r2SCAN run on Al3CuNi2Sc3 [P-62m] finished: electrons per atom (filled shells, Sc 3d) = 1.9, band centre from the Fermi level (filled shells, Sc 3d) = -1.88 eV, electrons per atom (filled shells, Ni 3d) = 8.9, band centre from the Fermi level (filled shells, Ni 3d) = -1.95 eV, electrons per atom (filled shells, Cu 3d) = 9.7, band centre from the Fermi level (filled shells, Cu 3d) = -3.90 eV
r2SCAN run on RuV2Si [Ama2] finished: states at the Fermi level = 0.54 per eV per atom
r2SCAN with HSE06 band edges run on Na2Te2O5 [C2/c], interstitial Te, in the growth that favours it most (remark: further charges may be stable) finished: formation energy with Fermi level at valence band top (charge -2) = 8.91 eV
r2SCAN run on AlBa2Ge2 [C2/m] (remark: metallic, and in good metals electrons carry most of the heat) finished: bulk over shear modulus = 1.61, longitudinal sound speed = 3.85 km/s, transverse sound speed = 2.25 km/s, mean sound speed = 2.49 km/s, Debye temperature = 236 K, minimum lattice thermal conductivity = 0.47 W/(m K)
r2SCAN run on Co7Hf2(1 1 3) [Fmmm] finished: surface energy = 2.5 J/m2
r2SCAN run on In2Ag5Ca [Immm] finished: reflectance (450 nm) = 61 %, reflectance (550 nm) = 78 %, reflectance (633 nm) = 81 %, reflectance (650 nm) = 82 %
PBEsol run on PbZn3S4 [Pm-3m] finished: volume = 18 Å³/atom
r2SCAN run on WIr5Ga4 [P4/mmm] finished: field gradient Vzz (W) = 7.45 ×10²¹ V/m², field gradient's asymmetry (W) = 0.00
r2SCAN run on Pd6Ba2SiP [R-3m] finished: formation energy = -0.8 eV/atom
SevenNet-l3i5 (machine-learned potential) run on YLaSi2O7 [C2/c], C2 order with 33% unlike pairs finished: bulk modulus = 127 GPa
PBEsol run on Pd2PtFe9(0001) [P-3m1], 6.4 Å film finished: net magnetic moment = 2.2 μB/atom
PBEsol run on Ta2TiSe4 [C2/m] finished: bulk modulus = 100 GPa
r2SCAN run on NbTa4Ge3 [I4/mcm] finished: formation energy = -0.4 eV/atom
PBEsol run on Ag3TeSe4 [Cmmm] finished: shear modulus = 21 GPa, Young's modulus = 58 GPa
r2SCAN+rVV10 run on UP2Se6 [P42/m] finished: magnetisation = 0.092 T
HSE06 run on NbHf2C3 [P-3m1], +1.6% uniaxial strain along [0001], other dimensions held finished: density of states within about 0.2 eV of the Fermi level = 0.205 states/eV per atom, energy relative to the unstrained cell = 5.169 meV/atom, uniaxial stress, positive in tension = 8.544 GPa